| formula | space group | case | theory | electron-phonon resistivity at 300 K [μΩ·cm] |
|---|---|---|---|---|
| ZrIrGa5 | #123 | - | r2SCAN | 30 |
| LaAuGa2 | R-3m | - | PBEsol | 31 |
| MgCdAg2 | Fm-3m | - | r2SCAN | 4 |
| Ni3Si4 | #166 | - | r2SCAN | 11 |
| TiZn2Ge | P4/mmm | on the lattice of HfZn2Ge | PBEsol | 15 |